Calculated properties

Q: What does r²SCAN give for HfZrRhIr (No. 216)?
A: The E_hull is 92 meV per atom, the E_coh per atom is 7.05 eV atom⁻¹, the N(EF) is 0.85 per eV per atom, the bare linear specific-heat coefficient γb is 8.04 mJ/(mol K²), the crystal density is 13.38 g/cm3 and the formation energy per atom including spin-orbit coupling is -0.897 eV atom⁻¹.

Task: estimate the r²SCAN result for TaFePt2 (No. 123).
Answer: E_hull 97 meV per atom, E_coh per atom 6.51 eV atom⁻¹, N(EF) 0.61 per eV per atom, bare linear specific-heat coefficient γb 5.76 mJ/(mol K²), crystal density 17.56 g/cm3 and formation energy per atom including spin-orbit coupling -0.513 eV atom⁻¹